Compound; Space group; Case; Theory; Remark; Result
Li2SrPaCl8; Cmmm; -; r2SCAN+rVV10; -; "energy above hull (E_hull) 73 meV/atom; cohesive energy (E_coh) 4.20 eV per atom; crystallographic density D_x 3.16 g cm⁻³; formation energy with SOC -2.324 eV per atom"
KRh2As2; I4/mmm; -; r2SCAN meta-GGA; -; cell volume per atom 21.4 Å3/atom
Sr₂YSbO₆; C2/m; in the Sr₂ScSbO₆ lattice; evGW0@r2SCAN; -; calculated VBM–CBM gap 7.20 eV
CaMnIn5; P4/mmm; -; r2SCAN meta-GGA; -; "shear modulus μ 24.7 GPa; Young's modulus E 63.0 GPa; lateral contraction ratio ν 0.27; crystallographic density D_x 6.52 g cm⁻³; bulk modulus (K) 45.8 GPa; elastic anisotropy (universal index) 0.27"
Ru₄Al₃B₂; P4/mmm; -; r2SCAN meta-GGA; -; "avg. on-site spring constant k of Ru 284 N/m; avg. on-site spring constant k of Al 158 N/m; avg. on-site spring constant k of B 170 N/m"
Dy₃GaO₆; Cmc2₁; -; HSE06 hybrid DFT; 4f moments left out; net magnetization 0.00 μB/atom
Cu₂ZnGeS₄; P-42m; -; PET-OMAD-S (machine-learned potential); -; formation enthalpy -0.49 eV per atom
Tb₃AcS₆; P2₁/m; -; r2SCAN+rVV10 shifted to the HSE06 gap; 4f levels left out; "calculated energy difference ΔE (absorption onset minus band gap) 0.79 eV; direct absorption onset at α = 10 μm⁻¹ 3.80 eV; coefficient of direct absorption for 589 nm light 0.011 per μm; ideal solar conversion efficiency of a 0.5 micron thick PV cell without phonon-assisted absorption 7.1 %"
Mn₄CoIrSi₂; P-4m2; -; r2SCAN meta-GGA; -; "DOS at E_F with SOC 0.56 per eV per atom; cohesive energy with SOC 4.51 eV per atom"
Pt₁₂AuSb₃; P4/mmm; -; r2SCAN meta-GGA; -; mean imaginary part of the interband dielectric function from 800 to 2500 nm 37
NiCuZnAl; P4mm; -; r2SCAN meta-GGA; -; mean imaginary part of the interband dielectric function from 800 to 2500 nm 18
Mg₆ZnMnO₈; P4/mmm; at T = 300 K; r2SCAN+U; -; "lattice thermal conductivity 21 W/m-K; isotopically pure κ_ph 22 W/m-K; lattice thermal conductivity of a polycrystal with 100 nm grains 9.3 W/m-K; lattice contribution to the thermal diffusivity 6.3 mm²/s; C_V 3.34 MJ/(m³ K); heat-capacity-weighted anharmonic phonon linewidth as a percentage of frequency 1.4"
CoCrO₃; R-3; -; r2SCAN+U; -; calculated VBM–CBM gap 2.37 eV
Ti₃CrAl₂; P-3m1; non-spin-polarized; r2SCAN meta-GGA; -; formation enthalpy -0.28 eV per atom
monoclinic ZrO2; P21/c; Ge on Zr's site next to a vacancy of O; r2SCAN meta-GGA; -; "metastable trap level E_t − E_v (1+/2+) 2.69 eV; metastable trap level E_t − E_v (0/1+) 1.97 eV"
U2Rh3Si5; Ibam; -; r2SCAN meta-GGA; -; DOS at the Fermi level 0.62 per eV per atom